Calculated properties

ordered Sn₀.₂Ge₀.₈Se (Pnma); r²SCAN+rVV10; shear modulus: 20 GPa; Young's modulus: 49 GPa
CaYNi₂In₄ (Amm2); r²SCAN; shear modulus: 40.0 GPa; Young's modulus: 102 GPa; Poisson ratio: 0.28; density: 7.00 g/cm³; hydrostatic bulk modulus: 75.8 GPa; universal anisotropy index: 0.63
Ba₃AgSbO₆ (R3̄c); r²SCAN; shear modulus: 37.5 GPa; Young's modulus: 99.3 GPa; Poisson ratio: 0.33; density: 6.61 g/cm³; hydrostatic bulk modulus: 94.7 GPa; universal anisotropy index: 0.69
Sc₉MgIn₂ (P4/mmm); r²SCAN; shear modulus: 39.6 GPa; Young's modulus: 97.6 GPa; Poisson ratio: 0.23; density: 3.87 g/cm³; hydrostatic bulk modulus: 60.7 GPa; universal anisotropy index: 0.40
Tl₂Sr(CO₃)₂ (R3̄m); r²SCAN; shear modulus: 11 GPa; Young's modulus: 30 GPa
YScIrZn (F4̄3m); r²SCAN; shear modulus: 34.7 GPa; Young's modulus: 94.2 GPa; Poisson ratio: 0.36; density: 8.47 g/cm³; hydrostatic bulk modulus: 111 GPa; universal anisotropy index: 0.01
HfTiZnN (P6₃mc); r²SCAN; shear modulus: 96 GPa; Young's modulus: 238 GPa
MgHf₃Ru₂ (P4/mmm); r²SCAN; shear modulus: 78.9 GPa; Young's modulus: 198 GPa; Poisson ratio: 0.26; density: 11.6 g/cm³; hydrostatic bulk modulus: 129 GPa; universal anisotropy index: 0.51